Computed values

r²SCAN+U run on monoclinic SrLaMnFeO6 (Cm) finished: energy above the hull (EAH) = 0.0 meV atom⁻¹, volumetric mass density = 6.21 g/cc
r²SCAN run on Y4ZnGe3 (Pmm2) finished: energy above the hull (EAH) = 62 meV atom⁻¹, cohesive energy = 4.56 eV per atom, volumetric mass density = 5.75 g/cc
r²SCAN run on CsZr2(AsO4)3 (R-3c) finished: energy above the hull (EAH) = 0.0 meV atom⁻¹, cohesive energy = 5.33 eV per atom, volumetric mass density = 4.09 g/cc
r²SCAN+rVV10 run on trigonal ZnN2F2 (P-3m1) finished: energy above the hull (EAH) = 75 meV atom⁻¹, cohesive energy = 4.12 eV per atom, volumetric mass density = 3.21 g/cc
r²SCAN+rVV10 run on monoclinic K2Ag2PaSe4 (C2/m) finished: energy above the hull (EAH) = 0.0 meV atom⁻¹, cohesive energy = 4.05 eV per atom, volumetric mass density = 5.81 g/cc, heat of formation with spin-orbit effects included = -1.175 eV per atom
r²SCAN run on monoclinic Ra3NpO6 (C2/m) finished: energy above the hull (EAH) = 0.0 meV atom⁻¹, cohesive energy = 5.66 eV per atom, volumetric mass density = 8.59 g/cc, heat of formation with spin-orbit effects included = -3.106 eV per atom
r²SCAN run on Cs3AcNp2O9 (P-3m1) finished: energy above the hull (EAH) = 41 meV atom⁻¹, cohesive energy = 5.55 eV per atom, volumetric mass density = 7.67 g/cc, heat of formation with spin-orbit effects included = -2.921 eV per atom
r²SCAN+rVV10 run on orthorhombic CsTl2SrCl5 (Immm) finished: energy above the hull (EAH) = 86 meV atom⁻¹, cohesive energy = 3.51 eV per atom, volumetric mass density = 4.19 g/cc, heat of formation with spin-orbit effects included = -1.920 eV per atom